Calculated properties

Formula	Symmetry	System	Theory	Result	experiment
TiTaCr4	F-43m	-	rev-vdW-DF2	D(E) averaged from about 0.2 eV below to about 0.2 eV above EF 0.663 states/eV per atom	-
Hf6ZnGa	P4/mmm	-	r²SCAN	resistivity–mean free path product along the worst axis 14.4 ×10⁻¹⁶ Ω m²	-
rutile GeO2	-	-	r²SCAN	dω/dP of the highest-frequency phonon 5.3 cm-1/GPa; mode Grüneisen parameter γ of the highest optical phonon 1.52; minimum mode Grüneisen parameter γ_min (ω ≥ 50 cm-1) -2.5; bulk modulus B 245 GPa	bulk modulus = 250 GPa (rutile type)
Nb3V2Mn7	R3m	-	r²SCAN	site magnetic moment (max.) 3.56 μB; magnetization 0.75 T; magnitude of the spin polarisation of the Fermi-level density of states 20 %	-
NiAs-type BaO	-	-1.6% isotropic strain within the (11-20) plane	G0W0+BSE	optical transition energy (median) 7.137 eV	-
GdZn3As3	P63/mmc	-	r²SCAN	As 4s-band center vs. VBM (occupied states) -11.34 eV; As 4p PDOS per atom integrated over occupied states 4.5; As 4p-band center vs. VBM (occupied states) -3.03 eV	-
Sc2Ru3Al	P63/mmc	-	r²SCAN	resistivity–mean free path product along the worst axis 17.7 ×10⁻¹⁶ Ω m²; spin polarization of the current -7 %	-
BaO3	Aea2	(011) surface, ending in half a plane of O over 2 O, from the bulk band edges	HSE	VBM depth below vacuum 4.8 eV	-
Zr3TaC4	Pm-3m	-	r²SCAN	bulk elastic modulus 257 GPa	-
GaSb-I	-	-1.6% isotropic strain within the (001) plane	r²SCAN	volume per atom 28 Å^3/atom	-
Ti5InGa2	I4/mcm	-	optPBE-vdW	D(E) averaged from about 0.4 eV below to about 0.4 eV above EF 1.321 states/eV per atom	-
Ti2AuAl2	P4/mbm	-	r²SCAN	DOS at the Fermi level 0.34 per eV per atom	-